DFT results

## CsRbAu₂O₄ [Amm2]
AM05 results
unit cell volume: 384.5 Å³
number of atoms in the cell: 16

## MgBe2AlN3 [R3m]
DFT-HSE06 results
unit cell volume (hexagonal axes, 21 atoms): 164.0 Å³